Simulation summary

1. tetragonal Cu₅O₄ (No. 127): r2SCAN+U volume of the unit cell 198.7 Å³, number of atoms in the cell 18, volume per atom 11.04 Å³
2. IrVTe4 (Cm): r2SCAN+rVV10 cell volume V 303.0 Å³, number of atoms in the cell 12, volume per atom 25.25 Å³
3. orthorhombic ordered Al₀.₅Ga₀.₅N (No. 29): PET-OMAD-S (machine-learned potential) unit cell volume 174.8 Å³, number of atoms in the cell 16
4. tetragonal Ru₄Rh₅ (No. 139): PBEsol unit cell volume 241.8 Å³, number of formula units Z 2
5. L12 TiPd₃ (No. 221): LDA conventional cell volume 56.47 Å³, number of atoms in the cell 4
6. ZrPdSi (Pnma): HSE06 unit-cell volume 195.6 Å³, number of formula units Z 4
7. orthorhombic Pt₂Al (No. 62): EAM (force field) (remark: doubtful: it relaxed to a cell whose proportions differ from the given one's by over 8%) volume of the conventional unit cell 180.3 Å³, number of formula units Z 4
8. La3Ga3Mo2O12 (P1): r2SCAN unit-cell volume (20 atoms) 245.6 Å³, volume per atom 12.28 Å³